Computed values

| crystal | symmetry | theory | remark | net magnetic moment per f.u. [μ_B] |
|---|---|---|---|---|
| CuBe$_{2}$GaSe$_{4}$ | I$\bar{4}$2m | DFT-r2SCAN | - | 0.00 |
| SrPdGa$_{3}$ | Cmcm | DFT-r2SCAN | - | 0.00 |
| half-Heusler CrNiSb | - | DFT-PBE | - | 3.05 |
| MgZnPdF6 | P-31c | DFT-r2SCAN | - | 0.00 |
| Cu$_{4}$TeS$_{3}$ | I$\bar{4}$2m | r²SCAN+rVV10 | - | 0.00 |
| copper(II) tantalate | Immm | DFT-PBE | - | 0.00 |
| CsRuCl$_{6}$ | R$\bar{3}$m | r²SCAN+rVV10 | - | 0.00 |
| Cr$_{2}$TiO$_{5}$ | C2/c | DFT-HSE06 | - | 0.00 |
| TiTa$_{4}$S$_{10}$ | R3m | DFT-r2SCAN | the magnetic order is undecided | 2.73 |
| 2H-LiTaS$_{2}$ | - | r²SCANh | - | 0.00 |
| GdZr$_{6}$NbO$_{16}$ | P1 | DFT-r2SCAN | the magnetic order is undecided | 7.00 |
| Tl$_{2}$Ba$_{3}$O$_{6}$ | I4/mmm | DFT-r2SCAN | - | 0.00 |